compound; symmetry; theory; result
monoclinic Ba2Y2S5; P21/m; DFT-HSE06; "unit cell volume 1959 Å³; number of formula units Z 8"
trigonal MgCd2O3; P3m1; PET-OMAD-S (machine-learned potential); "unit cell volume 88.17 Å³; number of formula units Z 1; volume per atom 14.70 Å³"
monoclinic BiS2; C2/m; r2SCAN+D4; "unit cell volume 581.0 Å³; number of formula units Z 8"
Bi3ScO7; C2221; DFT-r2SCAN; unit cell volume (Z = 4) 623.5 Å³
tetragonal MnCuAl2; P4/mmm; DFT-r2SCAN; "unit cell volume 53.32 Å³; number of atoms in the cell 4"
Cu2Al3; P-3m1; PET-OMat-S (machine-learned potential); "unit cell volume 74.39 Å³; number of atoms in the cell 5"
Ti4HgPbC2; P-6m2; DFT-PBEsol; unit cell volume (8 atoms) 118.2 Å³
rhombohedral FrNS3; R3m; DFT-HSE06; "unit cell volume (hexagonal axes) 500.3 Å³; number of formula units Z 3; volume per atom 33.36 Å³"
SrAu2O4; I41/a; PBE+D3; unit cell volume (28 atoms) 406.0 Å³
cubic NbTiMo2; F-43m; DFT-r2SCAN; "unit cell volume 259.0 Å³; number of formula units Z 4"
triclinic Li7Mn2Fe7O16; P1; DFT-r2SCAN; "unit cell volume 357.1 Å³; number of atoms in the cell 32"
monoclinic Ga2Ge2O7; P2/m; DFT-r2SCAN; "unit cell volume 444.0 Å³; number of atoms in the cell 44"